Simulation summary

[r2SCAN+rVV10] YBr₄O(ClO₂) (#7): static dielectric constant ε_0 = 10.6
[GGA-PBEsol] cubic In₂O₃ (remark: doubtful): static dielectric constant ε_0 = 11.4